{"formula": "NaMn5Cl12", "sg": "C2/m", "xc": "r²SCAN+U+rVV10", "m_h* (∥ layers) [m₀]": 18, "hole DOS mass m_dh [m₀]": 8.1, "300 K effective density of valence-band states N_V [cm^-3]": 5.8e+20, "ΔE to next VB (same spin) [eV]": 0.06, "ΔE to VB top of opposite spin [eV]": 1.03}
{"formula": "MgRhF6", "sg": "C2/m", "xc": "r²SCAN+rVV10", "m_h* (∥ layers) [m₀]": 17, "hole DOS mass m_dh [m₀]": 16, "300 K effective density of valence-band states N_V [cm^-3]": 1.6e+21, "ΔE to next VB (same spin) [eV]": 0.18, "ΔE to VB top of opposite spin [eV]": 0.23}
{"formula": "Cl₆MgPu₂", "sg": "No. 12", "xc": "r²SCAN+rVV10", "m_h* (∥ layers) [m₀]": 7.7, "hole DOS mass m_dh [m₀]": 12, "300 K effective density of valence-band states N_V [cm^-3]": 1.1e+21, "ΔE to next VB (same spin) [eV]": 0.00}
{"formula": "vanadium oxydibromide (VOBr₂)", "sg": "No. 71", "xc": "r²SCAN+U+rVV10", "m_h* (∥ layers) [m₀]": 0.51, "hole DOS mass m_dh [m₀]": 0.76, "300 K effective density of valence-band states N_V [cm^-3]": 1.7e+19, "ΔE to next VB (same spin) [eV]": 0.34, "ΔE to VB top of opposite spin [eV]": 0.09}